Calculated properties

With vdW-DF, we obtain for Li2CaMgF6 in R3 (remark: doubtful) a hole mass (harmonic mean over directions) of 2.829 m_e. With r2SCAN+rVV10, we obtain for rhombohedral Sn3TeSe8 in R-3m a volume of 27.0 Å³ per atom. With r2SCAN+U, we obtain for rhombohedral Al4NiZnO8 in R3m (300 K) a frequency below which heat is carried in 100 nm grains (50%) of 138 cm-1 and a frequency below which heat is carried in 100 nm grains (90%) of 443 cm-1. With r2SCAN, we obtain for tetragonal Cu3Si in I4/mmm (remark: metallic, and in good metals electrons carry most of the heat) an electronic thermal conductivity by Wiedemann Franz at 300 K of 130 W/(m K), a bulk over shear modulus of 2.47, a longitudinal sound speed of 5.68 km/s, a transverse sound speed of 2.91 km/s, a mean sound speed of 3.26 km/s, a Debye temperature of 429 K and a minimum lattice thermal conductivity of 1.2 W/(m K). With r2SCAN, we obtain for V5Al2C3 in R-3m a permittivity at 633 nm (ε1) of 5.9 and a permittivity at 633 nm (ε2) of 18. With r2SCAN, we obtain for orthorhombic Rh3V2 in Immm (under 12 GPa) a lowest optical phonon at the zone centre (negative if imaginary) of 100.6 cm⁻¹. Calculations on monoclinic AlCuLa in C2/m with r2SCAN yield a quadrupole coupling size (Cu) of 43.5 MHz, a highest NQR line (Cu) of 21.9 MHz, a field gradient Vzz (Al) of 0.82 ×10²¹ V/m², a field gradient's asymmetry (Al) of 0.66, a quadrupole coupling size (Al) of 2.90 MHz and a highest NQR line (Al) of 0.811 MHz. With PBEsol, we obtain for a phosphorus substitutional on oxygen (next to 1 W) in rhombohedral WBi6O12 in R-3 (site fraction 1/24) a net spin moment of the cell of 1 μB and a largest spin moment on one atom of 0.377 μB. Calculations on orthorhombic RuCrV6 in Cmmm (under 10 GPa) with PBEsol yield a volume of 12.1 Å³ per atom. With r2SCAN, we obtain for monoclinic SnPd6Ca2 in C2/m an absorption of a small sphere in water (400 to 700 nm) of 22 μm²/μm³ and an absorption of a small sphere in water (700 to 1350 nm) of 5.1 μm²/μm³. With HSE06, we obtain for orthorhombic Al6CuAg2 in Immm a density of states within about 0.2 eV of the Fermi level of 0.255 states/eV per atom. Calculations on HgCdS2 in R3m with r2SCAN+rVV10 shifted to the HSE06 gap yield a refractive index at 589 nm (across c) of 2.67 and a refractive index at 589 nm (along c) of 2.65. Calculations on a neutral vacant barium site in monoclinic BaTeI in C2/m (simulation box of 30 atoms) with DD-r2SCANH yield a theoretical widest gap near the Fermi level of 2.658 eV and a theoretical gap between filled and empty levels of 2.658 eV. Calculations on orthorhombic Mn2O3F in Amm2 (300 K) with r2SCAN+U yield a median speed (heat carriers along the best direction) of 3.8 km/s and a median lifetime (heat carriers along the best direction) of 6.6 ps. Calculations on NbWMo2 in P4/mmm with r2SCAN yield a field gradient Vzz (Nb) of -0.33 ×10²¹ V/m², a field gradient's asymmetry (Nb) of 0.00, a quadrupole coupling size (Nb) of 2.58 MHz, a highest NQR line (Nb) of 0.431 MHz, a field gradient Vzz (W) of 2.68 ×10²¹ V/m² and a field gradient's asymmetry (W) of 0.00. Calculations on LiCaP3O9 in P-1 with r2SCAN yield a distance to the next valence band of 0.01 eV.